Computed values

tetragonal Zr<sub>2</sub>Be<sub>2</sub>Tl in P4/mbm, no. 127
functional: r2SCAN
bulk modulus B<sub>0</sub>: 116 GPa

tetragonal Mo<sub>5</sub>Rh<sub>4</sub>Pd in P4/mmm, no. 123
functional: r2SCAN
bulk modulus B<sub>0</sub>: 279 GPa

cubic Ta<sub>2</sub>MoMn in Fm-3m, no. 225
functional: r2SCAN
bulk modulus B<sub>0</sub>: 223 GPa

orthorhombic ZrTi<sub>2</sub>Ni in Cmcm, no. 63
functional: r2SCAN
bulk modulus B<sub>0</sub>: 123 GPa

orthorhombic Y<sub>3</sub>InS<sub>6</sub> in Cmc2<sub>1</sub>, no. 36
functional: r2SCAN+rVV10
bulk modulus B<sub>0</sub>: 70 GPa

cubic ZnCo<sub>2</sub>S<sub>4</sub> in Fd-3m, no. 227
functional: r2SCAN
bulk modulus B<sub>0</sub>: 117 GPa

monoclinic Y<sub>2</sub>Zr<sub>3</sub>Si<sub>4</sub> in P2<sub>1</sub>/c, no. 14
functional: r2SCAN
bulk modulus B<sub>0</sub>: 115 GPa

Sr2CaZn2 in P4/mbm
functional: r2SCAN
bulk modulus B<sub>0</sub>: 25 GPa

GdZnGaGe2 in P3m1
functional: PBEsol
bulk modulus B<sub>0</sub>: 73 GPa

monoclinic KRbLaYTe<sub>2</sub>S<sub>2</sub> in P2/m, no. 10
functional: PBEsol
bulk modulus B<sub>0</sub>: 32 GPa

tetragonal Ru<sub>2</sub>TiGe in P4/mmm, no. 123
functional: r2SCAN
bulk modulus B<sub>0</sub>: 244 GPa

V2MoSi in Ama2
functional: r2SCAN
bulk modulus B<sub>0</sub>: 229 GPa

YPtBi in F-43m
functional: r2SCAN+rVV10
bulk modulus B<sub>0</sub>: 101 GPa

monoclinic Cu<sub>2</sub>BeSiSe<sub>4</sub> in Pc, no. 7
functional: r2SCAN
bulk modulus B<sub>0</sub>: 75 GPa

MgZn4Se5 in P3m1
functional: r2SCAN
bulk modulus B<sub>0</sub>: 61 GPa

monoclinic HgIn<sub>4</sub>Te<sub>3</sub> in P2<sub>1</sub>/m, no. 11
functional: r2SCAN+rVV10
bulk modulus B<sub>0</sub>: 42 GPa

tetragonal Cu<sub>2</sub>MgGeSe<sub>4</sub> in I-42m, no. 121
functional: r2SCAN
bulk modulus B<sub>0</sub>: 63 GPa

triclinic ordered GaSe<sub>0.75</sub>S<sub>1.25</sub> in P1, no. 1
functional: PBEsol
bulk modulus B<sub>0</sub>: 25 GPa

hexagonal Y<sub>3</sub>NiGa<sub>5</sub> in P-62m, no. 189
functional: r2SCAN
bulk modulus B<sub>0</sub>: 91 GPa

tetragonal La<sub>2</sub>MgPd<sub>3</sub>Sn<sub>4</sub> in P-4m2, no. 115
functional: r2SCAN
bulk modulus B<sub>0</sub>: 87 GPa

orthorhombic Co<sub>7</sub>Ni<sub>5</sub> in Pmm2, no. 25
functional: EAM (force field)
bulk modulus B<sub>0</sub>: 178 GPa

rhombohedral Sr<sub>6</sub>YFe(BO<sub>3</sub>)<sub>6</sub> in R-3, no. 148
functional: r2SCAN+U
bulk modulus B<sub>0</sub>: 88 GPa

YMgPd in P-62m
functional: r2SCAN
bulk modulus B<sub>0</sub>: 76 GPa

monoclinic Sr<sub>4</sub>V<sub>4</sub>O<sub>11</sub> in C2, no. 5
functional: r2SCAN
bulk modulus B<sub>0</sub>: 102 GPa